DFT results

I₆MgPb₂ (No. 12), +3% uniaxial strain along [010], other dimensions held by r2SCAN+D3(BJ) → theoretical bandgap 2.9 eV
Cl₄FGaK₂ (No. 123) by r2SCAN+rVV10 → energy separation ΔE to the next valence band 0.32 eV
AlCr₃Se₈Zn₂ (No. 166) by hybrid DFT (HSE06) → V/N 21 Å3/atom
Br₂Ca₃Ge (No. 71) by r2SCAN+rVV10 → V/N 28 Å3/atom
defect chalcopyrite Al₂HgS₄, neutral S vacancy defect (Vac(S)), 35-atom cell by hybrid DFT (HSE06) → theoretical largest energy gap near the Fermi level 2.832 eV, theoretical energy separation between the highest filled and lowest empty states 2.832 eV
Cd₂Cs₂SrTe₄ (No. 12) by r2SCAN+rVV10 → u_rms(Cd) along a at 298 K 0.135 Å, r.m.s. amplitude of vibration of cadmium parallel to the b axis at 298 K 0.136 Å, 298 K rms displacement ⟨u_c²⟩^(1/2) of cadmium atoms 0.161 Å, u_rms(Te) along a at 298 K 0.132 Å, r.m.s. amplitude of vibration of tellurium parallel to the b axis at 298 K 0.126 Å, 298 K rms displacement ⟨u_c²⟩^(1/2) of tellurium atoms 0.132 Å
NbPdTe₅ (No. 62) by r2SCAN+rVV10 → K_0 36 GPa
vanadium disilicide/gallium arsenide (110) interface by DFT (r2SCAN) → interfacial energy per unit area (γ_int) 1.76 J/m^2
Rb2Li2SiO4 (P-1), O vacancy, site 2i at 0.23 0.21 0.9 by r2SCAN with HSE06 band edges (remark: further charges may be stable) → zero-phonon line for hole capture in charge state 0 2.98 eV, lattice reorganization energy λ (h⁺ capture, initial q = 0) 1.25 eV, average phonon energy for hole capture in charge state 0 69 meV, lower bound on the electron–phonon coupling strength (Huang–Rhys S) for hole capture at defect charge 0 18.0, classical hole capture barrier from the configuration coordinate diagram (initial charge 0) 0.60 eV, PL peak position for radiative hole capture by the 0 charge state 1.73 eV
CrGaNiRu (No. 216) by DFT (r2SCAN) → imaginary part of the interband dielectric function at 0.5 eV 47, imaginary part of the interband dielectric function at 0.75 eV 26, imaginary part of the interband dielectric function at 1 eV 34, imaginary part of the interband dielectric function at 1.25 eV 37, imaginary part of the interband dielectric function at 1.5 eV 31, imaginary part of the interband dielectric function at 2 eV 24
AlV₃Zr₂ (No. 194), (10-13)-oriented surface by DFT (r2SCAN) → surface energy 2.0 J/m^2
sodium(110)/BaPd(010) stack by r2SCAN+rVV10 → separation work 0.395 J/m^2, d_min (film–substrate) 3.25 Å, contact potential difference 0.799 eV
ordered Hg₀.₅Cd₀.₅S₂C₂N₂ (No. 82) by DFT (r2SCAN) → 298 K rms displacement ⟨u_c²⟩^(1/2) of nitrogen atoms 0.272 Å, r.m.s. amplitude of thermal vibration of N transverse to the c-axis at T = 298 K 0.218 Å, 298 K rms displacement ⟨u_c²⟩^(1/2) of sulfur atoms 0.216 Å, r.m.s. amplitude of thermal vibration of S transverse to the c-axis at T = 298 K 0.198 Å
wurtz-stannite Cu₂HgS₄Si by HSE06 + SOC → ratio of electrical conductivity to relaxation time at 900 K without doping 0.00024 ×10¹⁸ per Ω m s
BaPdS₃Sc (No. 63) by DFT (r2SCAN) → CIE L* 59, a* -1, b* coordinate in CIELAB colour space -10, C*_ab 10
Sr3Au8In3 (C2/m) by DFT (r2SCAN) → average QTAIM atomic volume of Sr 19.1 Å³, average QTAIM atomic volume of Au 26.5 Å³, average QTAIM atomic volume of In 20.7 Å³